DFT results

Q: What does PBEsol give for Fe2PtNi intermetallic [R-3m, No. 166] (remark: another spin order may be lower)?
A: The net moment per formula unit is 6.36 μB.

Q: What does TPSS give for RuIr intermetallic [Pm-3m, No. 221] (remark: another spin order may be lower)?
A: The net moment per formula unit is 1.70 μB.

Task: estimate the r²SCAN+U+rVV10 result for CsCoCl3 [P63/mmc].
Answer: net moment per formula unit 0.00 μB

Task: estimate the r²SCAN+U+rVV10 result for MoO2H [P21/m, No. 11].
Answer: net moment per formula unit 0.00 μB

Task: estimate the LDA result for KDyS2 (potassium dysprosium sulfide) [R-3m, No. 166] (remark: other calculations of this phase find no net moment).
Answer: net moment per formula unit 5.0 μB

Q: What does r2SCAN give for RbEuV2O7 (rubidium europium vanadium oxide) [R3, No. 146]?
A: The net moment per formula unit is 6.00 μB.

Task: estimate the PBE result for RbGaS2 (rubidium gallium sulfide) [C2/c, No. 15].
Answer: net moment per formula unit 0.00 μB

Q: What does PBE give for cubic perovskite SRO?
A: The net moment per formula unit is 1.58 μB.

Q: What does BLYP give for FeBiLaScO6 [R3, No. 146] (remark: another spin order may be lower)?
A: The net moment per formula unit is 4.99 μB.

Task: estimate the r2SCAN result for MnSr2O3F [P4/nmm, No. 129] (remark: other calculations of this phase find no net moment).
Answer: net moment per formula unit 4.00 μB

Q: What does r2SCAN give for CuMgVO4 (copper magnesium vanadium oxide) [Cmcm, No. 63]?
A: The net moment per formula unit is 0.00 μB.

Q: What does PBE give for V2Mn2CP2 [P-62m, No. 189] (remark: another spin order may be lower)?
A: The net moment per formula unit is 3.73 μB.

Task: estimate the HSE06 result for Mn2Fe3Co2Ni3 [P4/mmm] (remark: another spin order may be lower).
Answer: net moment per formula unit 21.93 μB

Q: What does r2SCAN give for RbCuBr3 (rubidium copper bromide) [Pbcn, No. 60]?
A: The net moment per formula unit is 0.00 μB.

Q: What does r²SCAN+rVV10 give for TiGe3Se6 [R3, No. 146]?
A: The net moment per formula unit is 0.00 μB.

Task: estimate the PBE result for L12 PdNi3.
Answer: net moment per formula unit 2.42 μB